{"formula": "TiSn2O4", "sg": "P42/mbc", "xc": "HSE06", "net magnetic moment [μB per formula unit]": 0.00}
{"formula": "UTaO5", "sg": "P222_1", "xc": "r2SCAN", "net magnetic moment [μB per formula unit]": 0.00}
{"formula": "Nb2W3Si3", "sg": "I4/m", "xc": "PBE", "net magnetic moment [μB per formula unit]": 0.00}
{"formula": "La2Cu17", "sg": "R-3m", "xc": "r2SCAN", "net magnetic moment [μB per formula unit]": 0.00}
{"formula": "SrYPd2", "sg": "P4/mmm", "xc": "r2SCAN", "net magnetic moment [μB per formula unit]": 0.00}
{"formula": "NbVBr6", "sg": "Fm-3m", "xc": "MS0", "remark": "another spin order may be lower", "net magnetic moment [μB per formula unit]": 2.0}
{"formula": "Ni2Cu5", "sg": "R-3m", "xc": "PBE", "net magnetic moment [μB per formula unit]": 0.47}
{"formula": "BaSiOTeSe", "sg": "P212121", "xc": "HSE06+D3", "net magnetic moment [μB per formula unit]": 0.00}
{"formula": "Ba3FeTe4Br", "sg": "I4/mcm", "xc": "PBE", "net magnetic moment [μB per formula unit]": 0.00}
{"formula": "ZrRhSi", "sg": "P-62m", "xc": "PBEsol", "net magnetic moment [μB per formula unit]": 0.00}
{"formula": "NaMnCl4", "sg": "C2/c", "xc": "r2SCAN+rVV10", "net magnetic moment [μB per formula unit]": 0.00}
{"formula": "Ru3Si", "sg": "Fm-3m", "xc": "LDA", "net magnetic moment [μB per formula unit]": 1.19}